DFT results

## Ba2Pd6GeSb in C2/m
DFT-r2SCAN results
absorption of a small sphere in water (400 to 700 nm): 19 μm²/μm³
absorption of a small sphere in water (700 to 1350 nm): 7.2 μm²/μm³

## LuTaO4 in Cmc21, under uniaxial strain of +3% in the [001] direction
DFT-PBEsol results
calculated band gap: 3.46 eV

## FrNaCl2 in P4/nmm
r²SCAN+rVV10 results
mean Bader charge (Fr): 0.87 e
mean Bader charge (Na): 0.87 e
mean Bader charge (Cl): -0.87 e

## CuMg14AlO16 in Pmmm
DFT-r2SCAN results
elastic constant (C11): 305 GPa
elastic constant (C12): 113 GPa
elastic constant (C13): 100 GPa
elastic constant (C22): 291 GPa
elastic constant (C23): 99.5 GPa
elastic constant (C33): 292 GPa

## C2H9AsN4O4S in P-1
r²SCAN+rVV10 shifted to the HSE06 gap results
refractive index at 589 nm (at 44° from a): 1.56
refractive index at 589 nm (at 32° from b): 1.80
refractive index at 589 nm (at 48° from c): 1.84

## C9H7ClF3NO4S in P-1
r²SCAN+rVV10 results
electron mass (at 17° from a): 1.9 m_e
electron mass (at 17° from the normal to the ac plane): 5.4 m_e
electron mass (at 4° from the normal to the ab plane): 32 m_e

## VCrPt4 in Pmmn
DFT-PBEsol results
bulk modulus: 260 GPa

## ScFeC2 in Amm2
SevenNet-0 (machine-learned potential) results
remark: without LO-TO splitting
highest zone-center phonon frequency: 1189 cm-1

## MgBeZn2S4 in R3m
PET-OMAD-S (machine-learned potential) results
bulk modulus: 73 GPa

## Mg2PdZn in Cmcm
DFT-r2SCAN results
nearest neighbours (Zn–Zn): 2.48 Å
nearest neighbours (Pd–Zn): 2.56 Å
nearest neighbours (Mg–Pd): 2.66 Å

## Fe13Zn3 in Pm-3m
DFT-r2SCAN results
mean surface energy of the equilibrium shape: 2.179 J/m²
flatness of the equilibrium shape: 1
elongation of the equilibrium shape: 1
sphericity of the equilibrium shape: 0.96
formation energy of a 5 nm particle: 0.225 eV per atom

## La2Cu3Ag in Fmmm
DFT-r2SCAN results
mean Bader charge (La): 1.45 e
mean Bader charge (Cu): -0.67 e
mean Bader charge (Ag): -0.89 e

## Eu2Cu6P5 in I4/mmm
DFT-r2SCAN results
magnetisation: 0.80 T
spin polarisation at Fermi level: 38 %

## HfAuAl in P63/mmc
DFT-HSE06 results
volume: 18.0 Å³/atom

## LaNb3O9 in Pmma
DFT-PBEsol results
formation energy: -2.93 eV/atom

## Sc4MgCu2Ag in R-3m
DFT-r2SCAN results
formation energy: -0.16 eV/atom

## Mn5Sb4 in I4/m
DFT-r2SCAN results
sizes of spin moments (with spin-orbit coupling, Mn): 3.92 μB
net spin moment (with spin-orbit coupling): 11.08 μB per formula unit

## CsLi2SeBr in I4mm
r²SCAN+rVV10 results
calculated least direct gap: 3.84 eV

## BeB2C2 in Pmmn, (011) surface, ending in 2 C over Be, from the bulk band edges
DFT-HSE06 results
surface ionization energy: 5.88 eV

## Al4SiO8 in C2/m, Ti-for-Al substitution (Ti(Al)), Wyckoff position 4i (0.24, 0, 0.64), at the chemical potential limit that most favours the defect
r²SCAN with HSE06 band edges results
formation energy with Fermi level at valence band top (charge +1): -2.74 eV
formation energy with Fermi level at valence band top (charge -1): 6.88 eV

## TlPuI4 in C2/m
r²SCAN+rVV10 results
cohesive energy: 3.13 eV/atom
density: 5.96 g/cm³
formation energy with spin-orbit coupling: -1.100 eV/atom

## film of ScGe on F-terminated diamond(110)
DFT-r2SCAN results
interface energy: -4.95 J/m²

## InGeGaTe3 in P3m1
SevenNet-0 (machine-learned potential) results
remark: without LO-TO splitting
highest zone-center phonon frequency: 143 cm-1

## MnP2S6 in R3
r²SCAN+rVV10 results
mean Bader basin volume (Mn): 9.7 Å³
mean Bader basin volume (P): 11.0 Å³
mean Bader basin volume (S): 26.0 Å³

## Cs2GeF6(111) on top of Sb2Te2Se(0001)
r²SCAN+rVV10 results
work of separation: 0.17 J/m²
shortest distance across: 3.54 Å
interface dipole: -0.26 eV

## Zr3NbN in Pm-3m
DFT-r2SCAN results
volume: 18.2 Å³/atom

## Sc2RhGeSi in C2/m
DFT-r2SCAN results
elastic constant (C46): -2.6 GPa

## La4OS4Cl2 in Cmc21
DFT-r2SCAN results
distance to the next valence band: 0.00 eV

## La4Ga3 in R-3
DFT-r2SCAN results
nearest neighbours (La–Ga): 3.16 Å

## TaRuRhZn in F-43m, (111) surface, ending in Zn over Rh
DFT-r2SCAN results
work function: 4.69 eV

## YFeSi in P4/nmm
DFT-r2SCAN results
rms displacement along one axis at 0 K (Y): 0.038 Å
rms displacement along one axis at 0 K (Fe): 0.044 Å
rms displacement along one axis at 0 K (Si): 0.050 Å

## ScRhSi2 in Pnma
DFT-r2SCAN results
formation energy: -0.95 eV/atom